Computed values

At the r²SCAN level, NiB(1 1 1) surface in Cmcm (top layer B, then Ni) shows an average surface stress (f_xx + f_yy)/2 (positive in tension) of 6.0 N/m. According to Boltzmann equation in r2SCAN, Sr3CaO4 in Cmmm has an off-diagonal share of the lattice thermal conductivity at 300 K from r2SCAN Boltzmann transport of 5.00 %, a highest-to-lowest directional ratio of lattice thermal conductivity κ_l at 300 K obtained by solving the BTE with r2SCAN force constants of 1.17, a lattice thermal conductivity along the least conductive direction at 300 K (BTE, r2SCAN) of 6.28 W/m·K, a r2SCAN BTE mode-averaged phonon linewidth normalized by frequency at 300 K of 3.10 % and an average lattice thermal conductivity at 300 K (r2SCAN) of 6.91 W/m·K. According to r2SCAN+rVV10, CsLiZnPo2 in I-4m2 has a heat of formation of -0.85 eV/atom. At the r2SCAN+rVV10 level, C6H6N4 in P21/c shows a bulk modulus B of 17 GPa. At the GGA-PBEsol level, BaSn3Te4 in Cmmm shows a lowest optical-branch frequency at the BZ center (negative for an imaginary mode) of -43.86 1/cm. At the r²SCAN level, C13H13BrN2O4 in P-1 shows a r²SCAN energy gap without spin-orbit interaction of 2.09 eV. According to r²SCAN, La3IrSn3Ge2 in P-62m has a ħω_p of 2.95 eV, an rms band velocity at the Fermi level of 3.88 ×10⁵ m/s, a ρ·λ of 24.7 ×10⁻¹⁶ Ω m², an ω_p,min of 2.12 eV, a largest intraband plasma frequency of 3.29 eV and a ρλ product along the best axis of 22.1 ×10⁻¹⁶ Ω m². At the r2SCAN+rVV10 level, Zn2SnSb2 in I4cm shows an EFG V_zz (Sb) of 6.49 ×10²¹ V/m², a η_Q(Sb) of 0.77, a magnitude of the Sb quadrupole coupling constant of 85.2 MHz and a highest Sb NQR frequency of 23.4 MHz. At the r2SCAN+U level, jimboite (Mn3(BO3)2) (at 600 K) shows a 50% thermal conductivity accumulation frequency at 100 nm grain size of 84 1/cm and a 90% thermal conductivity accumulation frequency at 100 nm grain size of 346 1/cm. At the r²SCAN level, Sc2SbSe in P4/mmm shows an average DOS within approximately ±0.2 eV of the Fermi level of 0.459 states/eV per atom and an average Fermi velocity of 5.464 10⁵ m/s. According to r²SCAN, K3Tl2CaO6 in C2/m has an effective valence band density of states (300 K) of 3.9e+20 cm^-3, a valence-band separation E_v1 − E_v2 within the VBM spin channel of 0.00 eV and an energy distance to the opposite-spin VBM of 0.28 eV. At the r2SCAN+rVV10 level, amorphous Ti23Ta22Te55 oxide (remark: a learned potential made the glass; this method failed its lab check; its conductivities tend to be low) shows an Allen–Feldman thermal conductivity κ_AF at T = 600 K of 0.705 W/m·K. At the HSE level, Tl2MnCrF6 in I4/mmm shows a magnitude of the largest Mn magnetic moment within atomic spheres of 4.22 μ_B and a magnitude of the largest Cr magnetic moment within atomic spheres of 3.14 μ_B. According to r²SCAN, Sc4Mn4Si7 in I4/mmm has a maximum local spin magnetic moment μ_spin within a sphere of 2.35 μ_B and a min E(other magnetic orders) − min E(altermagnetic orders) of -70 meV per magnetic atom. At the r²SCAN level, Ca2Pt7GaSi3 in I-4m2 shows a width of the energy range where the principal components of Re ε differ in sign of 0.00 eV and a mean imaginary part of the interband dielectric function from 800 to 2500 nm of 31. At the r²SCAN level, Ni3B(3 0 1) surface in Pnma (no spin) shows a surface energy γ of 2.71 J/m2. At the r2SCAN+rVV10 level, C15H14N2O3 in Cc shows an energy above hull (E_hull) of 261 meV atom⁻¹, a cohesive energy of 5.03 eV/atom and a density ρ of 1.45 g/cm³. At the r²SCAN level, NdSF in P4/nmm (at 600 K) shows a 50% thermal conductivity accumulation frequency at 100 nm grain size of 78 1/cm and a 90% thermal conductivity accumulation frequency at 100 nm grain size of 216 1/cm. At the r²SCAN level, 6H-perovskite LiBa3Os2O9 shows a reflectance at 450 nm of 19 %, a reflectance at 550 nm of 31 %, a reflectance at 633 nm of 25 % and a reflectance at 650 nm of 23 %. At the r²SCAN level, ZrRu3Ga2 in P4/mmm shows a reflectance at 450 nm of 49 %, a reflectance at 550 nm of 44 %, a reflectance at 633 nm of 44 % and a reflectance at 650 nm of 44 %. According to r2SCAN with HSE06 band edges, lithium incorporated on the magnesium sublattice in MgGeTeO6 in P-31c (remark: further charges may be stable) has a (0/1-) thermodynamic transition level above the valence band edge of 1.25 eV and a (0/1-) thermodynamic transition level below the conduction band edge of 3.48 eV. At the r²SCAN level, Ba2ZrO4 in Pbam shows an energy above hull (E_hull) of 120 meV atom⁻¹, a cohesive energy of 6.28 eV/atom and a density ρ of 6.00 g/cm³. At the GGA-PBEsol level, SrNbNO2 in P4mm shows a volume of 13.6 Å3/atom. According to TASK, Mg2NaAlTe4 in I-42m (on the lattice of Mg2AgAlTe4) has a calculated band-gap energy of 4.19 eV.